formula; symmetry; case; functional; remark; result
MnFe; Pm-3m; -; MEAM (force field); without LO-TO splitting; top zone-centre optical mode 232 cm-1
HfZrO4; Pc; La on Hf's site next to La on Hf's site, an ordered alloy; HSE06; "the host may rearrange around La_Hf–La_Hf(+2); the host may rearrange around La_Hf–La_Hf(0); La_Hf–La_Hf can rearrange into a lower defect"; "(2+/0) CTL above the VBM 0.54 eV; (2+/0) CTL below the CBM 5.05 eV"
Zr₂NiRuBi₂; I4̄2d; -; HSE06; -; calculated VBM–CBM gap 0.69 eV
Rb₂NaCeCl₆; Fm3̄m; -; r2SCAN+U; -; volume magnetization μ0M 0.036 T
HfV₂Ga₄; I4/mmm; -; r2SCAN; -; average energy of a set of vacancies 1.57 eV
BiCuS; P1; T = 300 K; r2SCAN; -; "median speed of the phonons responsible for heat conduction along the easiest heat-flow direction 1.2 km/s; median heat-carrier lifetime in the most thermally conductive direction 3.1 ps"
Cs2RbPaSe4; P2/m; -; r2SCAN+rVV10; -; "11 component of the elastic stiffness tensor in Voigt notation 40.8 GPa; 12 component of the elastic stiffness tensor in Voigt notation 14.0 GPa; 13 component of the elastic stiffness tensor in Voigt notation 16.1 GPa; 22 component of the elastic stiffness tensor in Voigt notation 53.7 GPa; 23 component of the elastic stiffness tensor in Voigt notation 19.1 GPa; 33 component of the elastic stiffness tensor in Voigt notation 50.3 GPa"
Gd8Sn3O8; C2/m; -; r2SCAN; -; net magnetization 0.00 μB/atom
LaFe₄Ga₈; I4/mmm; -; r2SCAN; -; "maximum local moment m_max 2.41 Bohr magnetons; volume magnetization μ0M 0.00 T; abs((N_↑ − N_↓)/(N_↑ + N_↓)) at EF 0.00 %; energetic preference for ferromagnetism over the lowest-lying alternative ordering -16 meV per magnetic atom"
NdSb(100) [Fm3̄m]/CaSe(100) [Fm3̄m] stack; -; -; r2SCAN+rVV10; this method failed a lab check: work of separation; W_sep 0.471 J/m2
Fe₂AlB₂ MAB phase; -; -; r2SCAN; -; "Fe phonon band center 261 cm-1; Al phonon band center 314 cm-1; B phonon band center 620 cm-1"
InAl₄N₂P₃; I4̄m2; using the GaAl₄N₂P₃ cell parameters; r2SCAN; -; "589 nm reflectivity 24.60 %; refractive index at 589 nm 2.955; extinction coefficient k at 589 nm 0.183; refractive index at 193 nm 2.227; extinction coefficient k at 193 nm 2.375"
K₂PdAs₂; Cmcm; T = 300 K; r2SCAN+rVV10; -; "lattice thermal conductivity along the a axis 0.77 W/(m K); lattice thermal conductivity along the b axis 0.81 W/(m K); c-axis lattice thermal conductivity 1.2 W/(m K)"
Ag₂TcI₆; R3̄; -; r2SCAN+rVV10; -; "energy above the hull (EAH) 0.0 meV/atom; E_coh per atom 2.65 eV per atom; crystal density 6.01 g/cm^3; energy of formation including the spin-orbit interaction -0.230 eV per atom"
ordered Hg₀.₅Cd₀.₅Te; Cm; -; r2SCAN+rVV10 and r2SCAN; -; ⟨ε∞⟩ 10.11
TmAuSn; F-43m; holes; r2SCAN + spin-orbit coupling; The undoped crystal's own electrons and holes change the coefficient by 10 μV/K or more up to 10²⁰ per cm³ at 300 K, up to 10²⁰ at 600 K and up to 10²⁰ at 900 K, and the second set's often at heavier doping and lower temperature too. Those values, of which some even have their sign reversed, hang on the overlap, and on giving electrons and holes the same relaxation time. r2SCAN can close a real gap. In the DFT code and without spin-orbit coupling, HSE06 gives these bands a gap of 0.19 eV; "thermopower at room temperature for a doping level of 1e+18 cm⁻³ -35 μV/K; thermopower at room temperature for a doping level of 1e+19 cm⁻³ -25 μV/K; thermopower at room temperature for a doping level of 1e+20 cm⁻³ 54 μV/K; thermopower at room temperature for a doping level of 1e+21 cm⁻³ 23 μV/K"